{"formula": "ZrPt7Ge2", "sg": "Fmmm", "case": "copper replacing platinum (10-fold site), 1 out of 21", "xc": "vdW-DF2", "remark": "doubtful: it includes the strain energy of another functional's geometry", "energy of substitution [eV]": 0.54}
{"formula": "Sc5Mg4Cu", "sg": "P4/mmm", "xc": "r²SCAN", "absorptive part of the interband relative permittivity at 3 eV": 7.3, "absorptive part of the interband relative permittivity at 5 eV": 7.5}